Simulation summary

According to r2SCAN+rVV10, Sr₂Bi₂Sn₃I₁₀ (space group R3̄m, No. 166) has a volume of the unit cell (hexagonal axes, 51 atoms) of 2123 Å³. At the r2SCANh level, CdZn₅S₄Te₂ (space group P3m1, No. 156) shows a conventional cell volume (Z = 1) of 280.9 Å³ and a volume per atom of 23.41 Å³. At the r2SCAN+U level, Sr₃FeSi₂O₈ (space group Pmc2₁, No. 26) shows a cell volume (28 atoms) of 398.4 Å³. According to r²SCAN, Mg₂Ta₂W₃N₈ (space group Cmcm, No. 63) has a cell volume V of 621.0 Å³ and a number of atoms in the cell of 60. According to r2SCAN+D3(BJ), HfTaTe₂Se₂ (space group P2/m, No. 10) has a unit cell volume (Z = 1) of 156.7 Å³ and a volume per atom of 26.11 Å³. According to PBE+D3(BJ), AlB₅N₆ (space group P6̄m2, No. 187) has a unit-cell volume (Z = 1) of 119.1 Å³. According to r2SCAN+rVV10, MgHfBr6 (space group P-31c) has a volume of the conventional unit cell of 474.2 Å³ and a number of atoms in the cell of 16. According to MACE-MPA-0 (machine-learned potential), SiGe₇ (space group P4̄3m, No. 215) has a unit cell volume of 183.1 Å³ and a number of formula units Z of 1. At the CHGNet 0.3.0 (machine-learned potential) level, HfZrMo₂O₈ (space group C222, No. 21) shows a unit cell volume of 338.8 Å³ and a number of formula units Z of 2. According to r²SCAN, ScYO₃ (space group Cm, No. 8) has a unit cell volume (Z = 4) of 271.2 Å³. According to PET-OMat-S (machine-learned potential), Ag₂CdSiTe₄ (space group I4̄, No. 82) has a conventional cell volume of 519.3 Å³ and a number of atoms in the cell of 16. According to PET-MAD-S 1.6 (machine-learned potential), Ac₄N₂TeSeI₂ (space group Cm, No. 8) has a unit-cell volume (Z = 2) of 658.3 Å³. According to MACE-MPA-0 (machine-learned potential), AgCuIn₂ (space group Pmm2, No. 25) has a unit cell volume (Z = 1) of 81.08 Å³ and a volume per atom of 20.27 Å³. At the PET-OMat-S (machine-learned potential) level, omeiite (OsAs2) (space group Pnnm) shows a unit-cell volume (6 atoms) of 104.5 Å³ and a volume per atom of 17.41 Å³. At the r²SCAN level, ZnBeSi₂N₄ (space group P2₁, No. 4) shows a volume of the unit cell of 149.1 Å³ and a number of formula units Z of 2. According to GGA-PBEsol, MnIrCoPb (space group F4̄3m, No. 216) has a unit cell volume (16 atoms) of 239.6 Å³. At the r2SCAN+U level, vanadia (V₂O₅) (space group Cc, No. 9) shows a unit cell volume (Z = 4) of 376.6 Å³. At the GGA-PBEsol level, HfNiP (space group P6̄m2, No. 187) shows a cell volume of 42.30 Å³ and a number of formula units Z of 1. According to r²SCAN, CaPdSn (space group Pnma, No. 62) has a cell volume (Z = 4) of 271.9 Å³. According to r2SCAN+rVV10, LiCuCr2Se4 (space group R3m) has a volume of the conventional unit cell (hexagonal axes, Z = 3) of 445.4 Å³. According to SevenNet-0 (machine-learned potential), Co2Al5 (space group P63/mmc) has a cell volume V (Z = 4) of 387.6 Å³. At the BEEF-vdW level, W₃Mo₅ (space group Fmmm, No. 69) shows a unit cell volume of 512.2 Å³, a number of formula units Z of 4 and a volume per atom of 16.01 Å³. According to GGA-PBEsol, La6As2PSb3 (space group C2/m) has a conventional cell volume (24 atoms) of 734.5 Å³ and a volume per atom of 30.60 Å³. According to GGA-PBEsol, Mg2V3O8 (space group C2/m) has a conventional cell volume of 264.3 Å³ and a number of atoms in the cell of 26. According to r²SCAN, Ba₂IrNbO₆ (space group Fm3̄m, No. 225) has a unit cell volume (Z = 4) of 534.0 Å³. According to r²SCAN, barium hydride (BaH₂) (space group Fm3̄m, No. 225) has a conventional cell volume of 254.2 Å³ and a number of formula units Z of 4. According to mBEEF, TaW2VP4 (space group P-6m2) has a unit cell volume (8 atoms) of 113.3 Å³. According to r2SCAN+rVV10, KHSO₄·H₂O (space group P1, No. 1) has a unit cell volume of 125.8 Å³ and a number of atoms in the cell of 10. According to MACE-MPA-0 (machine-learned potential), Lu2PN2 (space group I4/mmm) has a cell volume V of 175.1 Å³, a number of formula units Z of 2 and a volume per atom of 17.51 Å³. At the HSE06+D3 level, BaSiOTeSe (space group P2₁2₁2₁, No. 19) shows a cell volume V (20 atoms) of 504.8 Å³. According to GGA-PBEsol, YTi2Ir2 (space group Fmmm) has a cell volume (20 atoms) of 375.2 Å³. According to GGA-PBEsol, tantalum(V) oxide (Ta₂O₅) (space group C2/m, No. 12) has a unit cell volume of 251.0 Å³ and a number of formula units Z of 2.